Simulation summary

Within r²SCAN, Y2Al3Si2 (C2/m) is found to have a resistivity times mean free path along worst axis of 22.6 ×10⁻¹⁶ Ω m².